{"compound": "Bi2O3", "space_group": "Pc", "method": "r2SCAN meta-GGA", "unit-cell volume [Å³]": 335.8, "number of formula units Z": 4}
{"compound": "GaKGeSe3S", "space_group": "P1", "method": "PBEsol+D3(BJ)", "unit cell volume [Å³]": 187.4, "number of formula units Z": 1}
{"compound": "Pt3IrSi2", "space_group": "Pmmm", "method": "r2SCAN meta-GGA", "cell volume (12 atoms) [Å³]": 181.7}
{"compound": "monoclinic Cr3Se4", "method": "DFT (PBE)", "unit cell volume (14 atoms) [Å³]": 279.8}
{"compound": "ZrFeH", "space_group": "Pmma", "method": "PET-OMat-S (machine-learned potential)", "cell volume [Å³]": 69.03, "number of formula units Z": 2, "volume per atom [Å³]": 11.51}
{"compound": "PbCdY", "space_group": "F-43m", "method": "PET-OMAD-S (machine-learned potential)", "cell volume V (Z = 4) [Å³]": 334.7}
{"compound": "NbBiAs2Cl2", "space_group": "P-6m2", "method": "PBE+D3(BJ)", "cell volume [Å³]": 129.4, "number of formula units Z": 1}
{"compound": "TaPb2AlO6", "space_group": "Pmm2", "method": "r2SCAN meta-GGA", "volume of the unit cell (Z = 1) [Å³]": 122.5}
{"compound": "RbScRu2O6", "space_group": "I-42m", "method": "WC", "conventional cell volume [Å³]": 230.5, "number of atoms in the cell": 20, "volume per atom [Å³]": 11.52}
{"compound": "RbAlBrCl5", "space_group": "P1", "method": "r2SCAN meta-GGA", "unit cell volume [Å³]": 272.9, "number of formula units Z": 1}
{"compound": "SrCdO2", "space_group": "Pnma", "method": "r2SCAN+D4", "unit cell volume (Z = 4) [Å³]": 239.8}
{"compound": "Ba2Mg3PbSb3", "space_group": "P-3m1", "method": "r2SCAN meta-GGA", "unit cell volume [Å³]": 602.5, "number of atoms in the cell": 18, "volume per atom [Å³]": 33.47}
{"compound": "CaY3Ti4O12", "space_group": "Pm", "method": "r2SCAN meta-GGA", "volume of the conventional unit cell [Å³]": 228.2, "number of atoms in the cell": 20}
{"compound": "Dy4SnTe3", "space_group": "R-3m", "method": "r2SCAN+rVV10", "cell volume (hexagonal axes, 24 atoms) [Å³]": 695.8}
{"compound": "BiZnAsO5", "space_group": "P-1", "method": "DFT (PBEsol)", "unit cell volume [Å³]": 212.8, "number of atoms in the cell": 16}
{"compound": "NbTaN2", "space_group": "Amm2", "method": "r2SCAN meta-GGA", "volume of the unit cell (24 atoms) [Å³]": 255.7, "volume per atom [Å³]": 10.65}